Calculated properties

1. L12 Pt3Zn (Pm-3m): DFT-r2SCAN volume of the unit cell (Z = 1) 59.08 Å³
2. cubic AlLaO3 (Pm-3m): DFT-r2SCAN volume of the unit cell (Z = 1) 54.17 Å³
3. L12 ScPd3 (Pm-3m): DFT (LDA) volume of the unit cell 59.48 Å³, number of formula units Z 1
4. GaInO3 (Cm): DFT-PBEsol volume of the unit cell (20 atoms) 240.7 Å³
5. Mn3CuSr2P4 (P-4m2): PET-OMat-S (machine-learned potential) volume of the unit cell (Z = 1) 178.0 Å³, volume per atom 17.80 Å³
6. ScTeI (P21/m): r2SCAN+D4 volume of the unit cell 203.5 Å³, number of formula units Z 2
7. Ba9Cd4Sb8Te (Pbam): r2SCAN+rVV10 volume of the unit cell 1640 Å³, number of formula units Z 2
8. Ca2YTh3Sb6 (C2/c): DFT-r2SCAN volume of the unit cell (48 atoms) 1545 Å³
9. RbNaCdSnCl6 (R3): DFT-r2SCAN volume of the unit cell (hexagonal axes) 863.3 Å³, number of atoms in the cell 30, volume per atom 28.78 Å³
10. Zn3Mg2S2SeTe2 (Cm): PET-OMat-S (machine-learned potential) volume of the unit cell 515.0 Å³, number of formula units Z 2
11. Pt3Ir3Nb2 (Fmmm): DFT-HSE06 volume of the unit cell 480.4 Å³, number of atoms in the cell 32, volume per atom 15.01 Å³
12. Al5Ag (C2/m): EAM (force field) volume of the unit cell 199.8 Å³, number of formula units Z 2
13. Mo2AcO7F (P2/c): DFT-r2SCAN volume of the unit cell 387.4 Å³, number of formula units Z 2, volume per atom 17.61 Å³
14. ThRh5As2 (Immm): DFT-r2SCAN volume of the unit cell (Z = 2) 264.6 Å³
15. InMgLaLi (F-43m): DFT-r2SCAN volume of the unit cell 380.8 Å³, number of formula units Z 4
16. MnKBO3 (P63/mmc): PBE+U volume of the unit cell 147.7 Å³, number of atoms in the cell 12, volume per atom 12.31 Å³